Calculated properties

formula	space group	method	remark	energy of mixing ΔE$_{mix}$ (reference states: ZrSnPtS$_{6}$ and ZrSnPtSe$_{6}$, both in space group Cm) [meV atom⁻¹]
ZrSnPtSeS5	Cm	MS1	doubtful: it includes the strain energy of another functional's geometry	-5.145